{"formula": "monoclinic Al5CrH6O12", "sg": "P2_1/m, no. 11", "xc": "r²SCAN+U", "cell volume [Å³]": 359.5, "number of formula units Z": 2, "volume per atom [Å³]": 7.490}
{"formula": "AgInOSe", "sg": "I212121", "xc": "MACE-MPA-0 (machine-learned potential)", "cell volume (Z = 4) [Å³]": 345.7, "volume per atom [Å³]": 21.61}